First-principles data

r2SCAN meta-GGA predicts that monoclinic Zr2Se3 (C2/m) has a rigidity modulus of 42 GPa and a modulus of elasticity in tension of 105 GPa.
r2SCAN meta-GGA predicts that monoclinic Ba2Pd6SnSb (C2/m) has a rigidity modulus of 26.8 GPa, a modulus of elasticity in tension of 71.0 GPa, a Poisson's ratio (μ) of 0.33, a mass per unit volume of 7.97 g/cm³, a bulk modulus (K) of 62.7 GPa and a universal anisotropic index of 0.68.
r2SCAN meta-GGA gives tetragonal CuBe2GaTe4 (I-4) a rigidity modulus of 35 GPa and a modulus of elasticity in tension of 87 GPa.
r2SCAN+U gives tetragonal RbNiO2 (I-42d) a rigidity modulus of 26 GPa and a modulus of elasticity in tension of 69 GPa.
r2SCAN meta-GGA predicts that rhombohedral Ba2Mg15Al2 (R-3m) has a rigidity modulus of 29.2 GPa, a modulus of elasticity in tension of 68.4 GPa, a Poisson's ratio (μ) of 0.17, a mass per unit volume of 2.37 g/cm³, a bulk modulus (K) of 34.7 GPa and a universal anisotropic index of 0.06.
r2SCAN+rVV10 predicts that CoSc7I12 (R-3) has a rigidity modulus of 16.2 GPa, a modulus of elasticity in tension of 39.3 GPa, a Poisson's ratio (μ) of 0.22, a mass per unit volume of 4.87 g/cm³, a bulk modulus (K) of 23.0 GPa and a universal anisotropic index of 0.25.
In the lab, U2Co3Al (P63/mmc) shows a density of 12.97 g/cm³ (MgZn2 type, X-ray density). r2SCAN meta-GGA gives hexagonal U2Co3Al (P63/mmc) a rigidity modulus of 58.0 GPa, a modulus of elasticity in tension of 154 GPa, a Poisson's ratio (μ) of 0.33, a mass per unit volume of 12.9 g/cm³, a bulk modulus (K) of 143 GPa and a universal anisotropic index of 1.2.
Experimentally, ZrNiSn (F-43m) has a shear modulus of 85 GPa (half-Heusler, isotropic polycrystal, printed as c44, RUS), a Young's modulus of 214 GPa (half-Heusler, polycrystal, RUS), a Poisson's ratio of 0.249 (half-Heusler, polycrystal, RUS) and a density of 7.81 g/cm³ (MgAgAs type, X-ray density, X-ray powder diffraction). r2SCAN meta-GGA gives half-Heusler ZrNiSn a rigidity modulus of 80.9 GPa, a modulus of elasticity in tension of 202 GPa, a Poisson's ratio (μ) of 0.25, a mass per unit volume of 7.81 g/cm³, a bulk modulus (K) of 132 GPa and a universal anisotropic index of 0.07.
r2SCAN meta-GGA predicts that monoclinic Zr8O3N (C2/m) has a rigidity modulus of 99.9 GPa, a modulus of elasticity in tension of 251 GPa, a Poisson's ratio (μ) of 0.26, a mass per unit volume of 6.77 g/cm³, a bulk modulus (K) of 171 GPa and a universal anisotropic index of 0.46.
r2SCAN meta-GGA predicts that La4Ru12Rh3SbAs48 (R-3) has a rigidity modulus of 82 GPa and a modulus of elasticity in tension of 202 GPa.
r2SCAN+rVV10 predicts that rhombohedral Rb8In27Sb19 (R3m) has a rigidity modulus of 19 GPa and a modulus of elasticity in tension of 49 GPa.
DFT (PBEsol) gives cubic CoN (F-43m) a rigidity modulus of 52 GPa and a modulus of elasticity in tension of 147 GPa.
r2SCAN meta-GGA predicts that orthorhombic Hf5Rh2In4 (Pbam) has a rigidity modulus of 63.3 GPa, a modulus of elasticity in tension of 163 GPa, a Poisson's ratio (μ) of 0.28, a mass per unit volume of 11.7 g/cm³, a bulk modulus (K) of 125 GPa and a universal anisotropic index of 0.15.
r2SCAN+U gives monoclinic Cu3CoRh2O6 (C2/m) a rigidity modulus of 54 GPa and a modulus of elasticity in tension of 147 GPa.
r2SCAN+rVV10 predicts that tetragonal Cu4ZrTe4 (I-42m) has a rigidity modulus of 29 GPa and a modulus of elasticity in tension of 76 GPa.
r2SCAN+rVV10 gives monoclinic SbB3O6 (C2) a rigidity modulus of 44 GPa and a modulus of elasticity in tension of 108 GPa.
r2SCAN meta-GGA gives tetragonal La2CoIr4P3 (P-4m2) a rigidity modulus of 87.5 GPa, a modulus of elasticity in tension of 227 GPa, a Poisson's ratio (μ) of 0.30, a mass per unit volume of 11.7 g/cm³, a bulk modulus (K) of 187 GPa and a universal anisotropic index of 0.07.
r2SCAN meta-GGA predicts that Ba4V2O8Te (C2/m) has a rigidity modulus of 18 GPa and a modulus of elasticity in tension of 47 GPa.
r2SCAN meta-GGA predicts that V3SiC2 (P63/mmc) has a rigidity modulus of 134 GPa and a modulus of elasticity in tension of 338 GPa.
r2SCAN meta-GGA predicts that tetragonal LaNiAuSn2 (P4/nmm) has a rigidity modulus of 35.7 GPa, a modulus of elasticity in tension of 95.5 GPa, a Poisson's ratio (μ) of 0.34, a mass per unit volume of 9.55 g/cm³, a bulk modulus (K) of 96.9 GPa and a universal anisotropic index of 0.28.
r2SCAN+rVV10 gives Ag2Ga2TeS3 (C2) a rigidity modulus of 15 GPa and a modulus of elasticity in tension of 42 GPa.
r2SCAN meta-GGA gives Zn2Sn2As3N (C2) a rigidity modulus of 39.7 GPa and a modulus of elasticity in tension of 101 GPa.
r2SCAN+rVV10 gives triclinic C8H8Ag2N4O5S (P-1) a rigidity modulus of 9.7 GPa, a modulus of elasticity in tension of 26.9 GPa, a Poisson's ratio (μ) of 0.38, a mass per unit volume of 2.92 g/cm³, a bulk modulus (K) of 29.2 GPa and a universal anisotropic index of 12.
r2SCAN meta-GGA predicts that cubic Ca3Ni4Ga4 (I-43m) has a rigidity modulus of 40.6 GPa, a modulus of elasticity in tension of 105 GPa, a Poisson's ratio (μ) of 0.30, a mass per unit volume of 5.35 g/cm³, a bulk modulus (K) of 87.1 GPa and a universal anisotropic index of 0.01.
r2SCAN+rVV10 predicts that CaLaAgTe2Se (Cmcm) has a rigidity modulus of 20.0 GPa, a modulus of elasticity in tension of 52.4 GPa, a Poisson's ratio (μ) of 0.31, a mass per unit volume of 5.91 g/cm³, a bulk modulus (K) of 45.6 GPa and a universal anisotropic index of 0.65.
r2SCAN meta-GGA gives hexagonal Mg15Si (P-6m2) a rigidity modulus of 18.2 GPa, a modulus of elasticity in tension of 47.9 GPa, a Poisson's ratio (μ) of 0.31, a mass per unit volume of 1.87 g/cm³, a bulk modulus (K) of 42.2 GPa and a universal anisotropic index of 0.22.
r2SCAN meta-GGA gives cubic PtBe5 (F-43m) a rigidity modulus of 175 GPa, a modulus of elasticity in tension of 393 GPa, a Poisson's ratio (μ) of 0.12, a mass per unit volume of 7.53 g/cm³, a bulk modulus (K) of 174 GPa and a universal anisotropic index of 0.01.
r2SCAN+U gives cubic BaCu3Sn4O12 (Im-3) a rigidity modulus of 97 GPa and a modulus of elasticity in tension of 251 GPa.
r2SCAN+rVV10 predicts that monoclinic AgZnInSe3 (Cm) has a rigidity modulus of 17 GPa and a modulus of elasticity in tension of 46 GPa.
r2SCAN meta-GGA predicts that trigonal Mg4CdS5 (P3m1) has a rigidity modulus of 19.9 GPa, a modulus of elasticity in tension of 53.7 GPa, a Poisson's ratio (μ) of 0.35, a mass per unit volume of 2.65 g/cm³, a bulk modulus (K) of 59.7 GPa and a universal anisotropic index of 0.05.
r2SCAN meta-GGA predicts that rhombohedral V2ZnC (R3m) has a rigidity modulus of 100 GPa, a modulus of elasticity in tension of 252 GPa, a Poisson's ratio (μ) of 0.26, a mass per unit volume of 6.30 g/cm³, a bulk modulus (K) of 173 GPa and a universal anisotropic index of 0.07.
r2SCAN meta-GGA gives tetragonal YPd9Ag2 (P4/mmm) a rigidity modulus of 46.3 GPa, a modulus of elasticity in tension of 126 GPa, a Poisson's ratio (μ) of 0.36, a mass per unit volume of 10.9 g/cm³, a bulk modulus (K) of 151 GPa and a universal anisotropic index of 1.3.